orthorhombic YSc4O in Cmcm, #63 was studied in r²SCAN+rVV10, where its highest ⁴⁵Sc NQR frequency equals 3.90 MHz.